DFT (r2SCAN) gives Mo2N4Zn3 (P31m, #157) a net moment of 0.00 μB/formula unit.
WC gives L12 NiPt3 (Pm-3m, #221) a net moment of 0.00 μB/formula unit.
DFT (r2SCAN) predicts that PuNi3-type Fe3Th has a net moment of 6.5 μB/formula unit.
DFT-PBE predicts that Ir4Mo2NbSi4Ta (Pm, #6) (remark: another spin order may be lower) has a net moment of 1.12 μB/formula unit.